Simulation summary

## YRuGe (space group No. 139)
DFT (r2SCAN) results
G-modulus: 61.2 GPa
Young's modulus: 151 GPa
ν: 0.23
ρ: 7.34 g/cm3
B: 93.4 GPa
elastic anisotropy (universal index): 0.64

## Sr3InTi2O9 (space group P-3m1)
DFT (r2SCAN) results
G-modulus: 78.4 GPa
Young's modulus: 202 GPa
ν: 0.29
ρ: 5.33 g/cm3
B: 157 GPa
elastic anisotropy (universal index): 0.04

## AgSn4 (space group P4/nbm)
DFT (r2SCAN) results
G-modulus: 11.0 GPa
Young's modulus: 30.8 GPa
ν: 0.40
ρ: 7.47 g/cm3
B: 48.9 GPa
elastic anisotropy (universal index): 0.42

## SrAl12O19 (space group P63mc)
DFT (r2SCAN) results
G-modulus: 126 GPa
Young's modulus: 314 GPa

## ordered Mg2In2.5Ga0.5 (space group No. 123)
DFT (r2SCAN) results
G-modulus: 18.4 GPa
Young's modulus: 49.1 GPa
ν: 0.33
ρ: 5.46 g/cm3
B: 48.2 GPa
elastic anisotropy (universal index): 0.26

## Y2IrGe2 (space group No. 12)
DFT (r2SCAN) results
G-modulus: 58.5 GPa
Young's modulus: 148 GPa
ν: 0.27
ρ: 8.26 g/cm3
B: 105 GPa
elastic anisotropy (universal index): 0.17

## ScTe3 (space group No. 63)
r²SCAN+rVV10 results
G-modulus: 22.1 GPa
Young's modulus: 57.3 GPa
ν: 0.30
ρ: 6.34 g/cm3
B: 42.1 GPa
elastic anisotropy (universal index): 2.7

## TbSbTe (space group No. 129)
r²SCAN+rVV10 results
G-modulus: 34 GPa
Young's modulus: 88 GPa